{"compound": "Li3Y3NpTe8", "space_group": "R-3m", "method": "r2SCAN+rVV10", "unit cell volume (hexagonal axes, 45 atoms) [Å³]": 1365}